According to the study of doping limits (r2SCAN, against HSE06's band edges), Sn<sub>3</sub>Sr<sub>9</sub>O<sub>2</sub> [P-3m1, #164] has an n-type doping limit below the CBM of -0.06 eV and a p-type dopability limit above the valence band edge of -0.32 eV.
At the the study of doping limits (r2SCAN, against HSE06's band edges) level, La3Ga5SnO14 [P321] shows an n-type doping limit below the CBM of 1.31 eV and a p-type dopability limit above the valence band edge of 1.79 eV.
According to the study of doping limits (r2SCAN, against HSE06's band edges), Au<sub>3</sub>Tm<sub>3</sub>Sb<sub>4</sub> [I-43d, #220] has an n-type doping limit below the CBM of -0.02 eV and a p-type dopability limit above the valence band edge of -0.22 eV.
According to the study of doping limits (r2SCAN, against HSE06's band edges), CaSn2O5 [Cmcm] has an n-type doping limit below the CBM of -1.08 eV, a p-type dopability limit above the valence band edge of 1.95 eV and a doping limit (lesser of n-type and p-type) of -1.08 eV.
At the the study of doping limits (r2SCAN, against HSE06's band edges) level, AgAlTe2 [I-42d] shows an n-type doping limit below the CBM of 0.92 eV, a p-type dopability limit above the valence band edge of -0.21 eV and a higher of the two doping limits, each measured into the gap from its band edge of 0.92 eV.
At the the study of doping limits (r2SCAN, against HSE06's band edges) level, RaHfO3 [Pm-3m] shows an n-type doping limit below the CBM of -0.28 eV and a p-type dopability limit above the valence band edge of 0.78 eV.
At the the study of doping limits (r2SCAN, against HSE06's band edges) level, HgAg<sub>2</sub>GeTe<sub>4</sub> [I-4, #82] shows an n-type doping limit below the CBM of -0.019 eV and a p-type dopability limit above the valence band edge of -0.01 eV.
According to the study of doping limits (r2SCAN, against HSE06's band edges), MgSc<sub>8</sub>S<sub>14</sub>H<sub>6</sub>Se<sub>2</sub> [C2, #5] has an n-type doping limit below the CBM of 1.01 eV, a p-type dopability limit above the valence band edge of 1.07 eV and a doping limit (lesser of n-type and p-type) of 1.01 eV.